DFT results

| crystal | symmetry | system | theory | remark | computed bandgap [eV] |
|---|---|---|---|---|---|
| Li2MgC2O6 | P-1 | - | DFT-HSE06 | - | 7.15 |
| Al2GaP3 | I-4m2 | +1.6% strain along [001], no Poisson relaxation | PBE0@PBE | doubtful: the k-mesh, or the interpolation on it, may be too coarse | 2.88 |